* MgMo2O7 (P21/c): HSE06 calculated band gap 5.11 eV
* Cu2ZnIn2S5 (Cm), Cr_Zn: r2SCAN with HSE06 band edges (+/0) CTL above the VBM 0.46 eV, (+/0) CTL below the CBM 0.70 eV
* ScNi4Zn (F-43m): r2SCAN density of electronic states g(E) within roughly 0.4 eV on either side of the Fermi level 0.697 states/eV per atom
* Rh2CrSn (I4/mmm): r2SCAN with spin–orbit coupling MAE per unit volume -2.74 MJ/m³, MAE -1.0 meV per magnetic atom
* Pd2AuTe4 (C2/m): r2SCAN+rVV10 Vzz(Pd) 1.07 ×10²¹ V/m², absolute value of eQV_zz/h at the palladium nucleus 17.1 MHz, highest pure quadrupole resonance frequency of palladium 5.10 MHz
* TiTaAl2 (Cmmm): r2SCAN a-axis length 5.625 angstrom, b 8.209 angstrom, unit-cell edge length c 2.820 angstrom, mass density 7.212 g/cc, mean nearest-neighbor separation 2.812 angstrom
* vanadium(III) oxychloride (Pmmn), on the r2SCAN+U+rVV10 structure: G₀W₀@r2SCAN+U calculated band gap 2.54 eV [experiment: band gap = 2.1 eV]
* russellite bismuth tungstate, n-type conduction: r2SCAN with spin–orbit coupling Seebeck coefficient at 600 K and a carrier concentration of 1e+18 cm⁻³ -625 uV/K, Seebeck coefficient at 600 K and a carrier concentration of 1e+19 cm⁻³ -427 uV/K, Seebeck coefficient at 600 K and a carrier concentration of 1e+20 cm⁻³ -233 uV/K, Seebeck coefficient at 600 K and a carrier concentration of 1e+21 cm⁻³ -70 uV/K
* CsRbGa2As2O7 (Imm2): r2SCAN calculated band gap 3.99 eV
* thallium lead iodide (Cmcm): r2SCAN0 calculated band gap 3.70 eV [experiment: band gap = 2.3 eV (indirect)]
* KBaRhH6 (F-43m): r2SCAN formation energy relative to the convex hull 0.0 meV atom⁻¹, cohesive energy (E_coh) 3.07 eV atom⁻¹, mass density 3.69 g/cc
* In2Ga (I4/mcm): r2SCAN elastic stiffness constant C11 51.7 GPa, elastic stiffness constant C12 41.5 GPa, elastic stiffness constant C13 43.7 GPa, elastic stiffness constant C33 50.7 GPa, elastic stiffness constant C44 4.6 GPa, elastic stiffness constant C66 5.8 GPa
* AgGa5Se8 (P-42m): r2SCAN+rVV10 pressure derivative of the band gap 40.9 meV/GPa, calculated dE_g/d ln V -1.70 eV, calculated change in the smallest direct energy gap per unit volumetric strain -1.50 eV, modulus of hydrostatic compression 41.6 GPa
* BaHgSbH (P4/nmm), on the lattice of BaHgAsH: PET-MAD-S 1.6 (machine-learned potential) min. optical phonon freq. at Γ (imag. as negative) 50.46 cm-1
* NaGaGe (P63/mmc): r2SCAN Pugh's ratio B/G 1.46, longitudinal wave speed cL 4.25 km s⁻¹, S-wave velocity VS 2.54 km s⁻¹, average sound speed v_avg 2.81 km s⁻¹, TD 293 K, κph,min 0.63 W m⁻¹ K⁻¹
* Ti12GaSn3 (Pmmm): r2SCAN net spin moment with SOC 2.88 μB per formula unit